compound  space group  method  result
hexagonal Al4GaW  P6322  r²SCAN  ε_2^inter(3 eV) 28; ε_2^inter(5 eV) 17
tetragonal Al4Ga3InCa2  P-4m2  r²SCAN  ε_2^inter(3 eV) 26; ε_2^inter(5 eV) 4.7
LaRhIr  Imma  r²SCAN  ε_2^inter(0.5 eV) 75; ε_2^inter(0.75 eV) 65; ε_2^inter(1 eV) 53; ε_2^inter(1.25 eV) 60; ε_2^inter(1.5 eV) 52; ε_2^inter(2 eV) 26
rhombohedral Zn2Ni7Sc3  R-3m  r²SCAN  ε_2^inter(3 eV) 10; ε_2^inter(5 eV) 6.7